We ran the study of adsorption in HSE06 (starting from r²SCAN's structures) on the (100) face of CaRuSi$_2$ in P2$_1$/m, no. 11 and found that its hydrogen adsorption energy calculated with the HSE06 hybrid functional is -0.37 eV, its nitrogen adsorption energy calculated with the HSE06 hybrid functional is -0.43 eV and its difference in adsorption energies (H minus N) at the HSE06 level is 0.058 eV. When the (0001) face of As$_2$SeTe$_2$ in R$\bar{3}$m, no. 166 is calculated with the study of adsorption in HSE06 (starting from r²SCAN+rVV10's structures), the hydrogen adsorption energy calculated with the HSE06 hybrid functional is 1.09 eV.